Calculated properties

compound; space group; functional; result
Cl7 Rb3 Th1; Cm; r2SCAN+rVV10; "4p orbital population per Rb atom (occupied states) 6.0; centroid of the occupied Rb 4p PDOS (E_VBM = 0) -8.90 eV; 6d orbital population per Th atom (occupied states) 2.0; 5f orbital population per Th atom (occupied states) 0.6; centroid of the occupied Th 5f PDOS (E_VBM = 0) -1.42 eV; 3p orbital population per Cl atom (occupied states) 5.5"
Ga2 Pd2 Y1; I4/mmm; DFT-r2SCAN; "4d orbital population per Y atom (occupied states) 1.8; centre of gravity of the occupied Y 4d states with respect to the Fermi energy -2.35 eV; 4d orbital population per Pd atom (occupied states) 9.3; centre of gravity of the occupied Pd 4d states with respect to the Fermi energy -3.64 eV; 4s orbital population per Ga atom (occupied states) 1.1; centre of gravity of the occupied Ga 4s states with respect to the Fermi energy -6.84 eV"
Cs1 Ir1 O6 Pa1; Imma; DFT-r2SCAN; "5d orbital population per Ir atom (occupied states) 6.0; centroid of the occupied Ir 5d PDOS (E_VBM = 0) -5.03 eV; 2p orbital population per O atom (occupied states) 4.7; centroid of the occupied O 2p PDOS (E_VBM = 0) -2.69 eV"
Ti3Te3S; P21/m; DFT-r2SCAN; "3d orbital population per Ti atom (occupied states) 2.9; centre of gravity of the occupied Ti 3d states with respect to the Fermi energy -2.26 eV; 5s orbital population per Te atom (occupied states) 1.8; centre of gravity of the occupied Te 5s states with respect to the Fermi energy -11.43 eV; 5p orbital population per Te atom (occupied states) 4.4; centre of gravity of the occupied Te 5p states with respect to the Fermi energy -3.02 eV"
Al2 In1 Zn2; I4/mmm; DFT-r2SCAN; "3d orbital population per Zn atom (occupied states) 9.9; centre of gravity of the occupied Zn 3d states with respect to the Fermi energy -7.84 eV; 5s orbital population per In atom (occupied states) 1.5; centre of gravity of the occupied In 5s states with respect to the Fermi energy -4.57 eV; 5p orbital population per In atom (occupied states) 2.1; centre of gravity of the occupied In 5p states with respect to the Fermi energy -3.47 eV"
Ga1 S3 Y1; Ama2; r2SCAN+rVV10; "4d orbital population per Y atom (occupied states) 1.7; 4s orbital population per Ga atom (occupied states) 0.9; centroid of the occupied Ga 4s PDOS (E_VBM = 0) -7.23 eV; 4p orbital population per Ga atom (occupied states) 1.6; 3p orbital population per S atom (occupied states) 4.7; centroid of the occupied S 3p PDOS (E_VBM = 0) -1.87 eV"
La2CdSi2; P4/mbm; DFT-r2SCAN; "3p orbital population per Si atom (occupied states) 3.0; centre of gravity of the occupied Si 3p states with respect to the Fermi energy -2.25 eV"
O4 Ti1 Zr1; I41md; DFT-r2SCAN; "4d orbital population per Zr atom (occupied states) 1.7; centroid of the occupied Zr 4d PDOS (E_VBM = 0) -3.52 eV; 3d orbital population per Ti atom (occupied states) 1.9; centroid of the occupied Ti 3d PDOS (E_VBM = 0) -3.38 eV; 2p orbital population per O atom (occupied states) 4.9; centroid of the occupied O 2p PDOS (E_VBM = 0) -2.50 eV"